Within HSE06 hybrid DFT, La7MnTa8O8N16 (space group P1) (remark: the magnetic order is undecided) is found to have a net magnetic moment of 4.0 μB/formula unit.

Cs4Sn2(O2)F10 (space group C2/m) was studied in r2SCAN+rVV10, where its net magnetic moment equals 0.00 μB/formula unit.